First-principles data

C₁₂H₁₁ClN₄O (P1̄, #2)
functional: r2SCAN+rVV10
C11: 30.3 GPa
C12: 13.8 GPa
C13: 12.6 GPa
C22: 17.1 GPa
C23: 10.6 GPa
C33: 22.9 GPa

C₈H₁₈MnN₁₆O₆ (P1̄, #2)
functional: r2SCAN+rVV10
C11: 57.4 GPa
C12: 6.8 GPa
C13: 38.5 GPa
C22: 24.0 GPa
C23: 13.0 GPa
C33: 97.5 GPa

MnNiAs2 (Pmn21)
functional: DFT-r2SCAN
C44: 51.1 GPa
C55: 32.8 GPa
C66: 63.8 GPa

C₂H₁₂N₆O₆S₂Zn (Fdd2, #43)
functional: r2SCAN+rVV10
C11: 35.4 GPa
C12: 25.6 GPa
C13: 30.9 GPa
C22: 37.9 GPa
C23: 24.7 GPa
C33: 52.3 GPa

InMg₂PN₄ (Pmn2₁, #31)
functional: DFT-r2SCAN
C44: 78.2 GPa
C55: 81.4 GPa
C66: 74.3 GPa

ZnPdTm (Pnma, #62)
functional: DFT-r2SCAN
C11: 139 GPa
C12: 99.9 GPa
C13: 67.3 GPa
C22: 113 GPa
C23: 98.8 GPa
C33: 153 GPa

SnZnIrCa (Cmc2₁, #36)
functional: DFT-r2SCAN
C11: 148 GPa
C12: 43.2 GPa
C13: 80.0 GPa
C22: 92.7 GPa
C23: 39.2 GPa
C33: 89.6 GPa

NiPdP (P-62m)
functional: DFT-r2SCAN
C11: 252 GPa
C12: 168 GPa
C13: 156 GPa
C33: 230 GPa
C44: 14.5 GPa